1. rhombohedral CO₁₄ (R3̄m): rVV10 average electron effective mass 1.61 m0
2. monoclinic ordered Cd₀.₆Zn₀.₄Se₀.₆Te₀.₄ (Cm), under uniaxial strain of -0.75% in the [100] direction: DFT-r2SCAN average electron effective mass 0.10 m0
3. B8 baria: AM05 average electron effective mass 0.52 m0; vs expt.: BaO (phase not stated): electron mass 0.86 m_e (500 to 700 K, polaron, Hall mobility)
4. monoclinic TlPb₂InCl₈ (P2/m): r²SCAN+rVV10 average electron effective mass 0.86 m0
5. monoclinic C₁₄H₆AgN₇O₃ (Cm): r²SCAN+rVV10 average electron effective mass 4.20 m0
6. trigonal ordered Cd₀.₅Zn₀.₅Se₀.₈₇₅Te₀.₁₂₅ (P3m1): DFT-r2SCAN (remark: doubtful: the gap is so narrow that the bands may be inverted) average electron effective mass 0.10 m0
7. monoclinic MgMn₂WO₆ (P2₁/c): r²SCAN+U average electron effective mass 1.80 m0
8. SbInO3 (Pna21): AM05 average electron effective mass 1.47 m0
9. orthorhombic TiVO₄ (C222₁): r²SCAN+U average electron effective mass 0.65 m0
10. monoclinic Pb₃CdTe₄ (C2/m): DFT-r2SCAN average electron effective mass 0.17 m0
11. monoclinic BaHfSe₃ (C2/c): r²SCAN+rVV10 average electron effective mass 0.20 m0
12. monoclinic C₁₀H₁₀Cl₂N₂S₂Zn (C2/c): r²SCAN+rVV10 average electron effective mass 5.20 m0
13. tetragonal K₄OIBr (I4mm): r²SCAN+rVV10 average electron effective mass 0.40 m0
14. orthorhombic Ag₅SbS₄Cl₂ (Amm2): DFT-r2SCAN average electron effective mass 0.27 m0
15. tetragonal KSrOsO₄ (I4mm): DFT-r2SCAN average electron effective mass 0.79 m0
16. monoclinic AgCdInS₃ (Cm): r²SCAN+rVV10 average electron effective mass 0.14 m0
17. tetragonal C₂HgN₂ (I4̄2d), at 6 GPa: HSE06+D3 average electron effective mass 1.06 m0
18. monoclinic TlLa(SeO₃)₂ (C2/c): DFT-r2SCAN average electron effective mass 1.40 m0
19. tetragonal CuAlTe₂ (copper aluminium ditelluride) (P4₂/m): DFT-r2SCAN average electron effective mass 0.57 m0
20. monoclinic Sr₃CrTi₂O₉ (C2/m): r²SCAN+U average electron effective mass 0.85 m0
21. BaAsH (R3m): DFT-PBEsol average electron effective mass 0.39 m0
22. tetragonal Rb₂KMnF₆ (I4/m): r²SCAN+U average electron effective mass 12.00 m0
23. triclinic Li₄FeSbPo₂O₁₂ (P1): DFT-r2SCAN average electron effective mass 0.76 m0
24. tetragonal InBN₂ (P4̄m2): DFT-r2SCAN average electron effective mass 0.18 m0